Ti3P-type Ta3Si / r2SCAN meta-GGA / average Bader volume of Ta 16.5 Å3 / average Bader volume of Si 17.6 Å3
77.2ZnO–17In2O3–5.8SiO2 glass (mol%) / r²SCAN+rVV10 (remark: a learned potential made the glass) / dens. 5.860 g/cm^3 / Young modulus 94.769 GPa / avg. CN of cations 4.538 / mean bond distance 2.030 Å / energy of formation ΔE_f -1.699 eV atom⁻¹
zinc iridium fluoride ZnIrF6 (R-3) / r²SCAN shifted to the HSE06 gap / calculated blueshift of the absorption onset from the bandgap 0.02 eV / direct absorption coefficient at 589 nm 0.00 per μm / photovoltaic efficiency limit of a 0.5 μm film from direct optical transitions 9.7 %
ordered Hf3Te0.5Se1.5 (Amm2) / DFT-LDA (remark: doubtful: it includes the strain energy of another functional's geometry) / formation energy referenced to the I4/mmm phases of Hf3Te2 and Hf3Se2 7.200 meV per atom
bixbyite Nd2O3 / r2SCAN meta-GGA / principal component of the electric field gradient at the oxygen site 1.25 ×10²¹ V/m² / O quadrupolar asymmetry parameter η_Q 0.80 / O quadrupolar coupling magnitude 0.771 MHz / max. NQR freq. (O) 0.211 MHz
C14H26Cu2N4O10 (P-1) / r²SCAN+rVV10 / ratio of bulk modulus to shear modulus 2.13 / longitudinal sound velocity v_L 4.50 km s⁻¹ / sound velocity v_T (shear mode) 2.42 km s⁻¹ / Debye sound velocity v_D 2.70 km s⁻¹ / θ_Debye 390 K / glass limit of κ_lat 1.2 W/(m K)
scandium gold carbide Sc3AuC (Pm-3m) / r2SCAN meta-GGA / CIELAB lightness 72 / a* coordinate in CIELAB color space -4 / b* value -3 / C* (CIELAB color) 4
CsRbSnTe2Se (C2/m) / r²SCAN+rVV10 / Rb quadrupolar coupling magnitude 6.59 MHz / max. NQR freq. (Rb) 3.30 MHz / principal component of the electric field gradient at the tin site -11.1 ×10²¹ V/m² / Sn quadrupolar asymmetry parameter η_Q 0.83 / principal component of the electric field gradient at the selenium site 37.3 ×10²¹ V/m² / Se quadrupolar asymmetry parameter η_Q 0.15
zirconium gallium germanide ZrGaGe (Cmcm) / r2SCAN meta-GGA / bulk modulus B_0 112 GPa
potassium radium arsenide KRaAs (Pnma) / r²SCAN+rVV10 / energy above the hull (EAH) 0.0 meV per atom / crystal binding energy relative to isolated atoms 2.78 eV atom⁻¹ / crystallographic density D_x 4.50 g/cm^3 / formation energy with SOC -0.894 eV atom⁻¹
Sr6SnO8 (Fm-3m), at 600 K / r2SCAN meta-GGA / lattice contribution to the thermal conductivity 2.7 W/(m K) / lattice contribution to thermal conductivity in the isotopically pure limit 2.7 W/(m K) / lattice contribution to the thermal conductivity with 100 nm grains 2.0 W/(m K) / lattice thermal diffusivity 1.2 mm²/s / volumetric heat capacity at constant volume 2.30 MJ/(m³ K) / anharmonic linewidth/frequency (heat-capacity-weighted, %) 5.9
intermetallic Ag8Cu (C2/m) / SG4 / calculated band-gap energy 0.00 eV
non-crystalline Zr54Ca46 / r2SCAN meta-GGA (remark: a learned potential made the glass; the alloy has partly unmixed; this method failed its lab check) / κ_tot(300 K) 4.77 W/(m K) / k_e (T = 300 K) 4.34 W/(m K) / κ_lat at room temperature 0.43 W/(m K)
Cd2InSbO6 (R3), +1.5% uniaxial strain along [0001] / HSE06 hybrid DFT / mean transverse strain ε_trans -0.361 %
Sr2AsCl (R-3m), +2% (0001) biaxial strain / r2SCAN meta-GGA / lowest optical-branch frequency at the BZ center (negative for an imaginary mode) 80.08 cm-1 / relative permittivity ε_r (electronic contribution, averaged over directions) 4.997 / long-wavelength index of refraction (isotropic average) 2.235
sodium calcium lutetium hydride NaCaLuH6 (P-6) / optB86b-vdW / electron effective mass m* 1.08 m₀